crystal; symmetry; method; remark; result
Ta7Nb5; No. 65; DFT-r2SCAN; -; "single-crystal elastic constant C11 265 GPa; single-crystal elastic constant C12 155 GPa; single-crystal elastic constant C13 151 GPa; single-crystal elastic constant C22 264 GPa; single-crystal elastic constant C23 155 GPa; single-crystal elastic constant C33 267 GPa"
Cd2Ge2AsP3; No. 5; DFT-r2SCAN; -; "density 4.83 g/cm^3; energy relative to competing phases 3 meV atom⁻¹; cohesive energy per atom 3.03 eV atom⁻¹"
Y2Ru3Ir; No. 194; DFT-r2SCAN; -; "imaginary part of the interband dielectric function at 3 eV 19; imaginary part of the interband dielectric function at 5 eV 7.2"
TiRh4Zn2In; No. 123; DFT-r2SCAN; -; "bare plasma frequency ωpl 3.64 eV; rms electron group velocity at EF 5.72 ×10⁵ m/s; product of resistivity and mean free path 23.7 ×10⁻¹⁶ Ω m²; smallest principal plasma frequency 3.55 eV; maximum plasma energy ħω_p 3.82 eV; best-axis ρλ 22.4 ×10⁻¹⁶ Ω m²"
La4RuGe; No. 15; DFT-r2SCAN; -; "average net Bader charge per La atom 0.88 e; average net Bader charge per Ru atom -1.63 e; average net Bader charge per Ge atom -1.88 e"
I-43d Cu15Si4(110) on P-3m1 ZrS2(0001); -; r2SCAN+rVV10; this method failed a lab check: work of separation; work of separation 1.13 J m-2
CaCu3Mn2Ru2O12; No. 12; r2SCAN+U; -; "mean Bader atomic volume of calcium 10.9 Å³; mean Bader atomic volume of copper 9.4 Å³; mean Bader atomic volume of manganese 7.3 Å³; mean Bader atomic volume of ruthenium 9.8 Å³; mean Bader atomic volume of oxygen 10.6 Å³"
SrMn2P2; No. 139; DFT-r2SCAN; -; "density-of-states mass of conduction electrons 1.6 mₑ; conduction-band effective DOS at 300 K 5.2e+19 cm^-3; gap to the next-higher conduction band in the same spin channel 0.39 eV; hole effective mass 1.1 mₑ; m*_DOS,h 2.2 mₑ; effective density of states for holes at T = 300 K 8.3e+19 cm^-3"
Bi5CoFe4O15; No. 161; DFT-HSE06; -; computed band gap 3.2 eV
LaGaI4; No. 12; r2SCAN+rVV10; -; "average net Bader charge per La atom 1.86 e; average net Bader charge per Ga atom 0.56 e; average net Bader charge per I atom -0.60 e"
Ba7Bi4O; No. 12; r2SCAN+rVV10; -; single-crystal elastic constant C46 -1.4 GPa
CaPd2Sn; No. 194; DFT-r2SCAN; metallic, and in good metals electrons carry most of the heat; "Pugh's ratio B/G 1.95; longitudinal sound velocity 3.86 km s⁻¹; transverse sound velocity 2.13 km s⁻¹; average sound velocity 2.38 km s⁻¹; Debye temperature TD 257 K; minimum lattice thermal conductivity 0.60 W/m·K"